DFT results

Calculations on L10 CuAu with r²SCAN yield a mean Bader basin volume (Cu) of 11.0 Å³ and a mean Bader basin volume (Au) of 18.1 Å³. With r²SCAN, we obtain for SrCu4Ag [No. 216] a mean Bader basin volume (Sr) of 15.9 Å³, a mean Bader basin volume (Cu) of 14.9 Å³ and a mean Bader basin volume (Ag) of 20.5 Å³. With r²SCAN, we obtain for LaInO3 [No. 11] a mean Bader basin volume (La) of 19.0 Å³, a mean Bader basin volume (In) of 14.9 Å³ and a mean Bader basin volume (O) of 15.9 Å³. Calculations on Re3HS4 [No. 12] with r²SCAN yield a mean Bader basin volume (Re) of 13.7 Å³, a mean Bader basin volume (H) of 7.0 Å³ and a mean Bader basin volume (S) of 26.1 Å³. Calculations on BaAu2GeSe4 [I222] with r2SCAN+rVV10 yield a mean Bader basin volume (Ba) of 28.7 Å³, a mean Bader basin volume (Au) of 27.1 Å³, a mean Bader basin volume (Ge) of 15.3 Å³ and a mean Bader basin volume (Se) of 30.4 Å³. Calculations on RbYS2 [R-3m] with r2SCAN+rVV10 yield a mean Bader basin volume (Rb) of 27.1 Å³, a mean Bader basin volume (Y) of 14.6 Å³ and a mean Bader basin volume (S) of 33.1 Å³. Calculations on Ti5WGa4 [No. 123] with r²SCAN yield a mean Bader basin volume (Ti) of 11.4 Å³, a mean Bader basin volume (W) of 22.7 Å³ and a mean Bader basin volume (Ga) of 19.4 Å³. Calculations on ScAgAu2Zn2 [P-3m1] with r²SCAN yield a mean Bader basin volume (Sc) of 11.0 Å³, a mean Bader basin volume (Ag) of 17.6 Å³, a mean Bader basin volume (Au) of 23.7 Å³ and a mean Bader basin volume (Zn) of 13.3 Å³. With r2SCAN+U+rVV10, we obtain for Zn2CoCl6 [No. 15] a mean Bader basin volume (Zn) of 12.3 Å³, a mean Bader basin volume (Co) of 12.7 Å³ and a mean Bader basin volume (Cl) of 30.6 Å³. Calculations on La2Nb2N5 [No. 12] with r²SCAN yield a mean Bader basin volume (La) of 19.1 Å³, a mean Bader basin volume (Nb) of 11.4 Å³ and a mean Bader basin volume (N) of 14.2 Å³. With r²SCAN, we obtain for AgBi3O6 [No. 36] a mean Bader basin volume (Ag) of 17.2 Å³, a mean Bader basin volume (Bi) of 17.0 Å³ and a mean Bader basin volume (O) of 13.5 Å³. Calculations on Y4MgPdZn2 [No. 166] with r²SCAN yield a mean Bader basin volume (Y) of 18.2 Å³, a mean Bader basin volume (Mg) of 15.2 Å³, a mean Bader basin volume (Pd) of 32.2 Å³ and a mean Bader basin volume (Zn) of 33.2 Å³. Calculations on Sr2InAs2 [No. 36] with r2SCAN+rVV10 yield a mean Bader basin volume (Sr) of 21.5 Å³, a mean Bader basin volume (In) of 26.7 Å³ and a mean Bader basin volume (As) of 41.1 Å³. With r²SCAN, we obtain for BaAg2BiF8 [No. 31] a mean Bader basin volume (Ag) of 18.1 Å³, a mean Bader basin volume (Ba) of 23.5 Å³, a mean Bader basin volume (Bi) of 16.7 Å³ and a mean Bader basin volume (F) of 14.4 Å³. With r²SCAN, we obtain for Ti2Ni3Ir3 [No. 47] a mean Bader basin volume (Ti) of 8.5 Å³, a mean Bader basin volume (Ni) of 11.4 Å³ and a mean Bader basin volume (Ir) of 17.5 Å³. With r²SCAN, we obtain for Co2VSi [Fm-3m] a mean Bader basin volume (Co) of 11.6 Å³, a mean Bader basin volume (V) of 8.9 Å³ and a mean Bader basin volume (Si) of 12.5 Å³.